* BaMgIrGa2 intermetallic in P4/mmm: r2SCAN conventional cell volume 118.4 Å³, number of atoms in the cell 5
* barium hafnium oxide Ba3HfO5 in I4/mcm: PBE+U conventional cell volume (36 atoms) 691.0 Å³
* silicon (Si): HSEsol conventional cell volume 159.0 Å³, number of atoms in the cell 8
* ordered In0.5Al1.5O3 in R3: MACE-MPA-0+D3(BJ) (machine-learned potential) conventional cell volume (hexagonal axes) 285.6 Å³, number of atoms in the cell 30
* cesium thallium bromide Cs4TlBr5 in I4: PBEsol conventional cell volume (Z = 2) 886.1 Å³
* hafnium titanium sulfide Hf2TiS6 in C2/m: MACE-MPA-0+D3(BJ) (machine-learned potential) conventional cell volume (Z = 2) 371.7 Å³
* WIr2Ni in P4/mmm: PET-OMat-S (machine-learned potential) conventional cell volume (Z = 1) 56.12 Å³
* MgHfAu2 intermetallic in Fm-3m: PBEsol conventional cell volume (16 atoms) 287.9 Å³